Calculated properties

Sn₂ZrS₆ [C2/m] | r²SCAN+D3(BJ) | volume of the conventional unit cell 415.2 Å³ | number of atoms in the cell 18
CdLiCsO₂ [C2/m] | PBEsol | unit cell volume 340.7 Å³ | number of atoms in the cell 20
Cd₂CuTl₃F₉ [C2/m] | r2SCAN | unit cell volume (Z = 2) 479.7 Å³
InLuSe₂ [Amm2] | r2SCAN | unit cell volume (8 atoms) 189.1 Å³ | volume per atom 23.64 Å³